DFT results

Li2Zn2PN (P-4m2, tetragonal) / PET-OMAD-S (machine-learned potential) (remark: doubtful: the cell and its end members may not have kept one structure) / energy of mixing from LiZnP and LiZnN in the F-43m structure 108.8 meV/atom